Simulation summary

Within PET-OMAD-S (machine-learned potential), ZrNbAs in I4/mmm (+1.6% isotropic strain within the (001) plane) is found to have a frequency of the lowest Γ-point optical mode (negative values denote imaginary frequencies) of 97.73 cm-1.
Within HSE06, In2AlNAs2 in P3m1 is found to have a frequency of the lowest Γ-point optical mode (negative values denote imaginary frequencies) of 51.98 cm-1.
Within PBEsol, SrCa$_2$Ga$_4$ in Immm (+3.6% isotropic strain within the (001) plane) is found to have a frequency of the lowest Γ-point optical mode (negative values denote imaginary frequencies) of 60.02 cm-1.
ordered InP$_{0.125}$As$_{0.875}$ in R3m was studied in PET-OMat-S (machine-learned potential), where its frequency of the lowest Γ-point optical mode (negative values denote imaginary frequencies) equals 22.64 cm-1, its Tr(κ$_L$)/3 at 300 K equals 16.50 W/(m K), its 300 K lattice thermal conductivity (LTC) transverse to the c axis equals 16.93 W/(m K), its phonon thermal conductivity along the c-axis at 300 K equals 15.65 W/(m K) and its mean phonon thermal conductivity κ$_{ph}$ at 300 K, excluding phonon-isotope scattering equals 16.52 W/(m K).
Within r2SCAN, Mg$_3$PCl$_3$ in Pm is found to have a frequency of the lowest Γ-point optical mode (negative values denote imaginary frequencies) of 64.33 cm-1, a ⟨ε$_∞$⟩ of 3.134 and a long-wavelength index of refraction (isotropic average) of 1.770.
Ba$_2$ZrPbO$_6$ in Fm$\bar{3}$m (+1% [111] uniaxial strain, lateral dimensions fixed) was studied in r2SCAN, where its frequency of the lowest Γ-point optical mode (negative values denote imaginary frequencies) equals -76.75 cm-1, its ⟨ε$_∞$⟩ equals 4.759, its long-wavelength index of refraction (isotropic average) equals 2.181 and its Δn (n$_e$ − n$_o$) equals 0.007.
Ti$_2$Nb$_5$ in R$\bar{3}$m was studied in HSE06, where its frequency of the lowest Γ-point optical mode (negative values denote imaginary frequencies) equals 42.79 cm-1.
YAlN2 in P3m1 was studied in PBEsol, where its frequency of the lowest Γ-point optical mode (negative values denote imaginary frequencies) equals 169.9 cm-1, its ⟨ε$_∞$⟩ equals 6.256, its Tr(κ$_L$)/3 at 300 K equals 22.63 W/(m K), its 300 K lattice thermal conductivity (LTC) transverse to the c axis equals 24.19 W/(m K), its phonon thermal conductivity along the c-axis at 300 K equals 19.52 W/(m K) and its mean phonon thermal conductivity κ$_{ph}$ at 300 K, excluding phonon-isotope scattering equals 22.64 W/(m K).
W$_2$Si$_3$C$_5$ in P3m1 was studied in PBEsol, where its frequency of the lowest Γ-point optical mode (negative values denote imaginary frequencies) equals 52.18 cm-1.
Within HSE06, Hf$_2$PtSi$_2$ in Immm is found to have a frequency of the lowest Γ-point optical mode (negative values denote imaginary frequencies) of 106.1 cm-1.
Within PBEsol, YNaSTe in R3m is found to have a frequency of the lowest Γ-point optical mode (negative values denote imaginary frequencies) of 85.30 cm-1.
Within PET-MAD-S 1.6+D3(BJ) (machine-learned potential), Sr$_2$Ag$_2$PAs in P$\bar{6}$m2 (under an applied pressure of 3 GPa) is found to have a frequency of the lowest Γ-point optical mode (negative values denote imaginary frequencies) of 60.76 cm-1.